First-principles data

At the r²SCAN level, cubic Laves phase DyMn2 shows a largest sphere-integrated spin magnetic moment (4f moments omitted) of 3.86 μB and a relative energy of the lowest-lying non-altermagnetic spin structure (lowest altermagnet taken as zero) of -20 meV per magnetic atom.

According to r²SCAN+rVV10, Dy5Sb3 (space group P63/mcm) has a largest sphere-integrated spin magnetic moment (4f moments omitted) of 0.17 μB.